Computed values

Q: What does r2SCAN+rVV10 give for CoAl$_{2}$S$_{4}$ in I$\bar{4}$2m, no. 121?
A: The formation energy is -1.03 eV per atom.

Task: estimate the r2SCAN result for Fe$_{5}$Ga$_{3}$Sn$_{2}$ in Cmcm, no. 63.
Answer: formation energy 0.03 eV per atom

Task: estimate the r2SCAN+rVV10 result for Cs2Mg2S3 in C2/m.
Answer: formation energy -1.58 eV per atom

Q: What does HSE06 give for PbSn$_{2}$ZnS$_{4}$ in P2/m, no. 10 (remark: doubtful: it includes the strain energy of another functional's geometry)?
A: The formation energy is -0.37 eV per atom.

Task: estimate the r2SCAN+rVV10 result for barium hexafluoroarsenate in P$\bar{1}$, no. 2.
Answer: formation energy -2.79 eV per atom

Task: estimate the r2SCAN result for Ba$_{2}$Al$_{2}$Se$_{5}$ in Pbca, no. 61.
Answer: formation energy -1.68 eV per atom

Task: estimate the r2SCAN result for Lu4MnS7 in Cm.
Answer: formation energy -2.08 eV per atom

Q: What does r2SCAN+rVV10 give for MgZnSe2 in Pmn21?
A: The formation energy is -1.12 eV per atom.

Task: estimate the MS2 result for ScNb$_{2}$B$_{6}$ in P6/mmm, no. 191 (remark: doubtful: it includes the strain energy of another functional's geometry).
Answer: formation energy -0.86 eV per atom

Task: estimate the r2SCAN result for CsK$_{2}$TcO$_{4}$ in I$\bar{4}$2m, no. 121.
Answer: formation energy -1.74 eV per atom

Experimentally, Cu2S (P21/c) has a formation enthalpy of -19 kcal/mol (crystalline, from alpha sulfur).
Q: What does r2SCAN give for cuprous sulfide in P2$_{1}$, no. 4?
A: The formation energy is -0.19 eV per atom.

Task: estimate the LAK result for CsYZnSe$_{3}$ in Cmcm, no. 63.
Answer: formation energy -1.63 eV per atom